First-principles data

Fe14BeZn [P4/mmm, tetragonal] by r²SCAN => mean atomic volume 12 Å^3/atom
Hf2PtAu6 [C2/m] by r²SCAN => avg. Bader vol. (Hf) 12.6 Å³, avg. Bader vol. (Pt) 19.5 Å³, avg. Bader vol. (Au) 19.4 Å³
Y3Mg3PtAu2 [P-62m, hexagonal] by r²SCAN => unscreened plasma frequency 3.76 eV, rms Fermi velocity ⟨v_F²⟩^(1/2) 3.76 ×10⁵ m/s, figure of merit ρ_0λ 15.0 ×10⁻¹⁶ Ω m², lowest Drude plasma frequency 3.04 eV, maximum plasma frequency 4.90 eV, electrical resistivity times electron mean free path (ρ·λ) for transport along the best axis 9.05 ×10⁻¹⁶ Ω m²
Hf8C2O [C2/m, monoclinic] by r²SCAN => principal component of the electric field gradient at the carbon site 1.68 ×10²¹ V/m², EFG asymmetry parameter η at the C site 0.10, principal component of the electric field gradient at the oxygen site -1.76 ×10²¹ V/m², EFG asymmetry parameter η at the O site 0.10, magnitude of the O quadrupole coupling constant 1.09 MHz, highest-frequency O NQR line 0.327 MHz
CaRuBi [P4/nmm] by r²SCAN => heat of formation -0.3 eV atom⁻¹
KLaAlNbO6 [F-43m] by DD-r²SCANH with spin-orbit coupling => DD-r2SCANH minimum direct gap minus fundamental gap 0.00 eV
Sc6Ga2Sn [Immm, orthorhombic] by r²SCAN => absolute local spin moment on Sc including SOC 0.16 μB, net spin moment with SOC 1.69 μB per formula unit
LaNiIn3 [I4mm, tetragonal] by r²SCAN => real dielectric function ε_1(633 nm) 1.9, imaginary part of the dielectric function at 633 nm 20
Ti2Rh9Cu [P4/mmm, tetragonal] by r²SCAN => interband part of Im ε(ω) at a photon energy of 0.5 eV 116, interband part of Im ε(ω) at a photon energy of 0.75 eV 90, interband part of Im ε(ω) at a photon energy of 1 eV 74, interband part of Im ε(ω) at a photon energy of 1.25 eV 62, interband part of Im ε(ω) at a photon energy of 1.5 eV 52, interband part of Im ε(ω) at a photon energy of 2 eV 33
Ta2NbRu6Pt3 [C2/m], at 8 GPa by HSEsol => computed bandgap 0.0 eV
amorphous SiO2–HfO2 dielectric stack incorporating a layer of In–Th–O with cation fractions of 50% In and 50% Th by r²SCAN (remark: a learned potential made the glass) => Δt (thickness added to the stack) 2.78 Å, energy per cation with respect to the bulk crystalline oxide 0.509 eV
SrCu3O4 [Cmmm, orthorhombic], -0.5% strain applied along the [010] axis by MACE-MPA-0 (machine-learned potential) => lowest zone-center optical phonon frequency (negative if imaginary) 90.25 cm⁻¹
CsGdTe4 [P4/nbm, tetragonal] by r²SCAN+rVV10 => magnitude of the Gd quadrupole coupling constant 110 MHz, highest-frequency Gd NQR line 55.1 MHz, principal component of the electric field gradient at the tellurium site 72.0 ×10²¹ V/m², EFG asymmetry parameter η at the Te site 0.19
AgHg2InS4 [I-42m] by r²SCAN with spin–orbit coupling (remark: The undoped crystal's own electrons and holes change the coefficient by 10 μV/K or more up to 10¹⁹ per cm³ at 600 K and up to 10²⁰ at 900 K, and the second set's often at heavier doping and lower temperature too. Those values, of which some even have their sign reversed, hang on the gap, and on giving electrons and holes the same relaxation time. r2SCAN usually makes a gap too narrow. HSE06 gives these bands a gap of 0.90 eV) => Seebeck coefficient S_a of the undoped material at 300 K -352 uV/K, Seebeck coefficient S_a of the undoped material at 600 K -173 uV/K, Seebeck coefficient S_a of the undoped material at 900 K -122 uV/K, undoped thermopower at 300 K with ∇T along c -315 uV/K, undoped thermopower at 600 K with ∇T along c -168 uV/K, undoped thermopower at 900 K with ∇T along c -118 uV/K
Y4Cu3Au [Pmm2, orthorhombic] by r²SCAN => width of the hyperbolic frequency range 0.00 eV, interband ε_2 averaged over 800–2500 nm 41
LaCu2ZnAl [I-4m2] by r²SCAN => σ_abs/V for a small spherical nanoparticle in water at λ = 400–700 nm 24 μm²/μm³, σ_abs/V for a small spherical nanoparticle in water at λ = 700–1350 nm 4.8 μm²/μm³
film of cubic ScPd3(100) on cubic CdSe(100) by r²SCAN+rVV10 => shortest interatomic distance across the interface 2.56 Å, interfacial dipole -1.85 eV
La2O2(SO4) [C2/c], F on O's site, site 8f at 0.25 0.49 0.62 by DD-RSH-CAM => (+/0) thermodynamic transition level above the valence band edge 7.07 eV, (+/0) thermodynamic transition level below the conduction band edge 1.48 eV, (0/-) thermodynamic transition level above the valence band edge 7.48 eV, (0/-) thermodynamic transition level below the conduction band edge 1.08 eV
cubic Gd3Ga5O12(110)/tetragonal AlInAs2(112) [zincblende (110)] heterostructure by r²SCAN+rVV10 with HSE06 band edges (remark: 4f levels left out) => valence band discontinuity ΔE_v (positive if higher in Gd3Ga5O12) -2.41 eV, conduction band discontinuity ΔE_c (positive if higher in Gd3Ga5O12) 1.39 eV
Ag3GeO4 [P-43n, cubic] by HSE => max abs(m) in Ag atomic spheres 0.16 μB, max abs(m) in O atomic spheres 0.14 μB
ordered Hf0.25Zr0.75C [Pm-3m, cubic], lattice parameters set to HfNb3C4 values by DFT-LDA => density of states N(E) averaged over approximately E_F ± 0.2 eV 0.134 states/eV per atom
CrMn2Fe [P4/mmm, tetragonal] by r²SCAN (remark: metallic, and in good metals electrons carry most of the heat) => B/G ratio 1.14, speed of longitudinal sound waves 5.71 km/s, transverse acoustic velocity 3.63 km/s, v_m 3.99 km/s, T_D 513 K, glass limit of κ_lat 1.3 W/m·K
CaThH4 [P4/mmm, tetragonal] by r²SCAN => real dielectric function ε_1(633 nm) -0.99, imaginary part of the dielectric function at 633 nm 5.2
V2WMo [F-43m] by r²SCAN => real dielectric function ε_1(633 nm) -0.07, imaginary part of the dielectric function at 633 nm 28